Calculated properties

GGA-PBEsol gives magnesium sulfide (P63mc) a lowest optical phonon at the zone centre (negative if imaginary) of 17.50 cm⁻¹, a mean electronic relative permittivity of 4.144, a long-wavelength refractive index (mean over directions) of 2.036 and a birefringence (extraordinary less ordinary index) of 0.003. As measured, MgS (Fm-3m) has a refractive index of 2.271 (at 589 nm, 298 K). As measured, MgS (rock-salt, Fm-3m) has an electronic permittivity of 5.11.
r²SCAN gives Li3Tl (Fm-3m) a lowest optical phonon at the zone centre (negative if imaginary) of 182.2 cm⁻¹.
rVV10 gives wolframite-type magnesium molybdate a lowest optical phonon at the zone centre (negative if imaginary) of 106.0 cm⁻¹.
GGA-PBEsol predicts that Ni6TaSb (Cmmm) has a lowest optical phonon at the zone centre (negative if imaginary) of 92.38 cm⁻¹.
PET-OMat-S (machine-learned potential) predicts that HfTiN (P3m1) has a lowest optical phonon at the zone centre (negative if imaginary) of 159.7 cm⁻¹.
PET-OMAD-S (machine-learned potential) predicts that AgCuIn2Se4 (I-4) ([001], [100] shear strain component = +3%) has a lowest optical phonon at the zone centre (negative if imaginary) of 34.70 cm⁻¹.
r²SCAN predicts that W2GaC (R3m) (+1.2% (0001) biaxial strain) has a lowest optical phonon at the zone centre (negative if imaginary) of 105.5 cm⁻¹.
SevenNet-0 (machine-learned potential) gives PbTiTeO6 (P312) a lowest optical phonon at the zone centre (negative if imaginary) of 58.08 cm⁻¹.
HSE06 predicts that Pb3CdS2Se2 (R3m) (uniaxially strained by -3% along [11-20]) has a lowest optical phonon at the zone centre (negative if imaginary) of 32.50 cm⁻¹.
r²SCAN predicts that BaGd2O3 (P-3m1) (remark: not the ground state) has a lowest optical phonon at the zone centre (negative if imaginary) of 82.13 cm⁻¹.
PET-MAD-S 1.6 (machine-learned potential) gives InAl3N2As2 (P3m1) a lowest optical phonon at the zone centre (negative if imaginary) of 54.52 cm⁻¹.
PET-OMat-S (machine-learned potential) gives ScTe (P63/mmc) (-0.8% biaxial strain in the (0001) plane) a lowest optical phonon at the zone centre (negative if imaginary) of 71.52 cm⁻¹.
MACE-MPA-0 (machine-learned potential) gives HfRuIrAl (F-43m) (+2% axial strain along [111] at fixed cross-section) a lowest optical phonon at the zone centre (negative if imaginary) of 146.2 cm⁻¹.
PET-MAD-S 1.6 (machine-learned potential) gives ordered Zr0.5Ti0.5CoCuIn (P-4m2) (-1.6% (110) biaxial strain) a lowest optical phonon at the zone centre (negative if imaginary) of 38.05 cm⁻¹.
SevenNet-0 (machine-learned potential) gives MgCuF6 (C2/m) (remark: doubtful: it relaxed to a cell whose proportions differ from the given one's by over 8%) a lowest optical phonon at the zone centre (negative if imaginary) of 15.96 cm⁻¹.
SevenNet-l3i5 (machine-learned potential) predicts that BaLaAuS3 (Cmcm) has a lowest optical phonon at the zone centre (negative if imaginary) of -50.06 cm⁻¹.